At the HSE06 fit to orders, Monte Carlo level, Co4Fe8V3O18(PO4)3 [C2] (transition: Néel) shows an antiferromagnetic ordering temperature T_N by HSE06 total-energy mapping of 250 K. At the HSE06 fit to orders, Monte Carlo level, alpha-MnO$_2$ (transition: Néel) (remark: from a model that lacks a coupling along its rows) shows an antiferromagnetic ordering temperature T_N by HSE06 total-energy mapping of 68 K. As measured, MnO2 (I4/m) has a Néel temperature of 24.5 K (α, bulk). According to HSE06 fit to orders, Monte Carlo, LiNbO3-type FeInO$_3$ (remark: classical, and 563 K with the quantum factor) has an antiferromagnetic ordering temperature T_N by HSE06 total-energy mapping of 402 K.